{"compound": "SnSiGe2", "space_group": "R3m", "method": "r2SCAN", "cell volume (hexagonal axes) [Å³]": 299.5, "number of atoms in the cell": 12}
{"compound": "ZrSiO4", "space_group": "F-43m", "method": "SevenNet-l3i5 (machine-learned potential)", "cell volume [Å³]": 577.7, "number of formula units Z": 4, "volume per atom [Å³]": 24.07}
{"compound": "Ca2Co2BSi", "space_group": "C2/m", "method": "r2SCAN", "cell volume (Z = 2) [Å³]": 212.3, "volume per atom [Å³]": 17.69}
{"compound": "Na2AlSi3ON5", "space_group": "P3_1", "method": "r2SCAN", "cell volume (Z = 3) [Å³]": 385.2}
{"compound": "Mg3SnSTe3", "space_group": "Cm", "method": "PET-MAD-S 1.6 (machine-learned potential)", "cell volume (Z = 2) [Å³]": 413.0, "volume per atom [Å³]": 25.81}
{"compound": "LiAg3In", "space_group": "R-3m", "method": "r2SCAN", "cell volume (hexagonal axes) [Å³]": 531.0, "number of atoms in the cell": 30}
{"compound": "4H-SnS2", "method": "LDA", "cell volume [Å³]": 130.4, "number of atoms in the cell": 6, "volume per atom [Å³]": 21.74}
{"compound": "RuBNP", "space_group": "P-6m2", "method": "rev-vdW-DF2", "cell volume [Å³]": 57.08, "number of atoms in the cell": 4}
{"compound": "CeRuAl", "space_group": "Pnma", "method": "r2SCAN", "cell volume (Z = 8) [Å³]": 465.6}
{"compound": "Hf2ZrAgN", "space_group": "P4/mmm", "method": "PBEsol", "cell volume (5 atoms) [Å³]": 84.77}
{"compound": "Eu2Mn5Al12", "space_group": "R-3m", "method": "PBE+U", "cell volume (hexagonal axes) [Å³]": 956.5, "number of formula units Z": 3, "volume per atom [Å³]": 16.78}
{"compound": "CrSeF", "space_group": "Cm", "method": "PBE", "cell volume [Å³]": 423.4, "number of atoms in the cell": 24}
{"compound": "CsNaMg2Sb2", "space_group": "P4mm", "method": "r2SCAN", "cell volume [Å³]": 208.2, "number of formula units Z": 1, "volume per atom [Å³]": 34.69}
{"compound": "RuRhPt4Al6", "space_group": "I4/mmm", "method": "SCAN", "cell volume (Z = 2) [Å³]": 326.4}
{"compound": "rock-salt LaSb", "space_group": "Fm-3m", "method": "PBEsol", "cell volume [Å³]": 268.5, "number of atoms in the cell": 8, "volume per atom [Å³]": 33.57}
{"compound": "scheelite SrWO4", "method": "revPBE+D3", "cell volume [Å³]": 358.3, "number of atoms in the cell": 24}
{"compound": "Sr4Mo3O10", "space_group": "I4/mmm", "method": "r2SCAN", "cell volume (Z = 2) [Å³]": 451.5}
{"compound": "Lu5Sn3", "space_group": "P6_3/mcm", "method": "HSE06+D3", "cell volume [Å³]": 403.5, "number of atoms in the cell": 16}
{"compound": "IrV3O9", "space_group": "C2/c", "method": "r2SCAN", "cell volume [Å³]": 799.2, "number of formula units Z": 4}
{"compound": "SrPt2ZnCd", "space_group": "I-4m2", "method": "LDA", "cell volume [Å³]": 200.8, "number of formula units Z": 2}
{"compound": "rock-salt CdTe", "space_group": "Fm-3m", "method": "PET-MAD-S 1.6 (machine-learned potential)", "cell volume (Z = 4) [Å³]": 225.8, "volume per atom [Å³]": 28.22}
{"compound": "Cd8S7Se", "space_group": "P3m1", "method": "PBE", "cell volume (16 atoms) [Å³]": 421.2}
{"compound": "CuCd2GaSe4", "space_group": "I-42m", "method": "PET-OMAD-S (machine-learned potential)", "cell volume (Z = 2) [Å³]": 394.1}
{"compound": "Ca2MgSnN", "space_group": "P4/mmm", "method": "MACE-MPA-0 (machine-learned potential)", "cell volume [Å³]": 108.0, "number of formula units Z": 1, "volume per atom [Å³]": 21.61}